With PBEsol, we obtain for SnGe3S8 (C2) a static dielectric constant κ of 9.4.

With r2SCAN+D4, we obtain for the barium magnesium telluride BaMgTe₂ (#8) a static dielectric constant κ of 15.3.

Calculations on the magnesium niobium sulfide MgNb₂S₆ (#12) with r²SCAN yield a static dielectric constant κ of 18.8.

Calculations on Zn₅Se₄S (#160) with r²SCAN yield a static dielectric constant κ of 9.3.

With r²SCAN, we obtain for Mg₄P₆N₁₂S (#217) a static dielectric constant κ of 7.4.

Calculations on scheelite-type KTcO₄ (+1.6% (001) biaxial strain, out-of-plane dimension fixed) with PBEsol yield a static dielectric constant κ of 6.1.

With r2SCANh, we obtain for delafossite CuGaO₂ (#166) a static dielectric constant κ of 9.3.

With r2SCAN+U and HSE06, we obtain for KCoPO₄·H₂O (#7) a static dielectric constant κ of 6.9.

Calculations on In2Si2O7 (P21/c) with r²SCAN yield a static dielectric constant κ of 8.8.

Calculations on Na₅(CN₂)₂(N₃) (#139) with r²SCAN yield a static dielectric constant κ of 6.6.

With PBE0, we obtain for LiBeBO₃ (#2) a static dielectric constant κ of 5.9.

Calculations on AcHgO6I (P312) (+3% biaxial strain in the (10-10) plane, other dimensions held) with PBEsol (remark: doubtful) yield a static dielectric constant κ of 18.3.

Calculations on NiAs-type MgTe (#194) with PBEsol yield a static dielectric constant κ of 18.9. As measured, MgTe (β, wurtzite, P63mc) has a static permittivity of 6.1.

With r2SCAN and r2SCAN+rVV10, we obtain for Tl2SnCl6 (Fm-3m) a static dielectric constant κ of 18.4.

Calculations on the lanthanum lutetium aluminum oxide La₂LuAlO₆ (#14) with PBEsol yield a static dielectric constant κ of 26.0.

With r²SCAN, we obtain for Ca₂Ga₂SiO₆(OH)₂ (#121) a static dielectric constant κ of 7.5.

Calculations on cubic FeS₂ with PBE yield a static dielectric constant κ of 27.1. In the lab, FeS2 (Pa-3) shows a static permittivity of 26.31 (infrared reflectivity oscillator fit).

With PBEsol, we obtain for ZrRhBi intermetallic (#216) (remark: doubtful) a static dielectric constant κ of 25.5.

With PBEsol, we obtain for K₄SeS₅ (#8) (remark: doubtful) a static dielectric constant κ of 8.5.

Calculations on LiSbF₆ (#148) with r²SCAN yield a static dielectric constant κ of 4.9.

With r²SCAN, we obtain for Ba(NH₃)(BH₄)₂ (#62) a static dielectric constant κ of 6.0.

With PBEsol, we obtain for the cesium indium sulfide CsInS₂ (#166) a static dielectric constant κ of 14.1.

With LDA, we obtain for Rb₂SCl₆ (#225) (lattice fixed to that of Rb₂SeCl₆) a static dielectric constant κ of 8.5.

Calculations on C8H2Mn2O6 (R-3) with r2SCAN+rVV10 and HSE06 yield a static dielectric constant κ of 2.8.